DFT results

DFT-r2SCAN gives NaCo₂B₂ (space group I4/mmm) a shear modulus of 48 GPa and a Young's modulus of 116 GPa.
DFT-r2SCAN predicts that K2CdO2 (space group Pbcn) has a shear modulus of 18.2 GPa, a Young's modulus of 48.4 GPa, a Poisson ratio of 0.33, a density of 3.88 g/cm³, a hydrostatic bulk modulus of 45.9 GPa and a universal anisotropy index of 0.65.